Computed values

- Ta2RhAu (space group P4/mmm): PBEsol+DMFT electronic heat capacity coefficient 6.132 mJ/(mol K²)
- Ag2AuGa (space group Pnma): DFT (r2SCAN) E above hull 47 meV per atom, crystal binding energy relative to isolated atoms 3.07 eV atom⁻¹, electronic density of states at the Fermi level N(E_F) 0.23 per eV per atom, Sommerfeld parameter γ from the bare DOS at E_F 2.20 mJ/(mol K²), ρ 11.35 g/cm^3, formation energy with SOC -0.072 eV atom⁻¹
- Sn3Te4 (space group R-3m): r2SCAN+rVV10 vibrational entropy at 50 K 70.0 J/(mol K), vibrational entropy at 100 K 160.3 J/(mol K), vibrational entropy at 200 K 271.6 J/(mol K), vibrational entropy at 298 K 339.5 J/(mol K), vibrational entropy at 600 K 460.6 J/(mol K), vibrational entropy at 1000 K 549.5 J/(mol K)
- monoclinic Fe2Ca3O7 (space group P2_1, #4): r2SCAN, harmonic ω_upper/ω_lower of the lowest phonon gap (r2SCAN, 1 if none) 1, E_ZPE (r2SCAN) 58.4 meV per atom, entropy of lattice vibrations at 298 K at the r2SCAN level 241 J/(mol K), harmonic vibrational heat capacity per unit volume at 298 K calculated with r2SCAN 2.98 MJ/(m³·K)
- monoclinic CeBa2SbO6 (space group C2/m, #12): r2SCAN+U vibrational entropy at 50 K 29 J/(mol K), vibrational entropy at 100 K 88 J/(mol K), vibrational entropy at 200 K 189 J/(mol K), vibrational entropy at 298 K 267 J/(mol K), vibrational entropy at 600 K 424 J/(mol K), vibrational entropy at 1000 K 547 J/(mol K)
- tetragonal Sn4PtPd3La2 (space group P-4m2, #115): DFT (r2SCAN) E above hull 20 meV per atom, crystal binding energy relative to isolated atoms 4.77 eV atom⁻¹, electronic density of states at the Fermi level N(E_F) 0.54 per eV per atom, Sommerfeld parameter γ from the bare DOS at E_F 12.7 mJ/(mol K²), ρ 9.25 g/cm^3, formation energy with SOC -0.876 eV atom⁻¹
- TiW2Mn, (110) film, about 9 Å thick: PBEsol+DMFT electronic heat capacity coefficient 23.256 mJ/(mol K²)
- cubic Ni7Ti (space group Fm-3m, #225): DFT (r2SCAN) E above hull 79 meV per atom, crystal binding energy relative to isolated atoms 4.81 eV atom⁻¹, electronic density of states at the Fermi level N(E_F) 1.06 per eV per atom, Sommerfeld parameter γ from the bare DOS at E_F 20.08 mJ/(mol K²), ρ 8.67 g/cm^3
- hexagonal BaSe (space group P6_3/mmc, #194): DFT (r2SCAN) S at 298.15 K 91.18 J/(mol K) [observed: BaSe (B1, Fm-3m): standard entropy 90.8 J/(mol K) (298.15 K)]
- TbNbO4 (space group C2/c): r2SCAN, quasi-harmonic to first order, at constant pressure, with the electrons' part, if any heat capacity at constant pressure at 300 K (r2SCAN) 115.8 J/(mol K)
- Ba3Pd4In2 (space group C2/m): DFT (r2SCAN) E above hull 51 meV per atom, crystal binding energy relative to isolated atoms 3.66 eV atom⁻¹, electronic density of states at the Fermi level N(E_F) 0.43 per eV per atom, Sommerfeld parameter γ from the bare DOS at E_F 9.00 mJ/(mol K²), ρ 7.24 g/cm^3
- hexagonal Tc2YBa3O9 (space group P6_3/mmc, #194): DFT (r2SCAN) E above hull 7 meV per atom, crystal binding energy relative to isolated atoms 5.95 eV atom⁻¹, electronic density of states at the Fermi level N(E_F) 0.39 per eV per atom, Sommerfeld parameter γ from the bare DOS at E_F 14.0 mJ/(mol K²), ρ 6.37 g/cm^3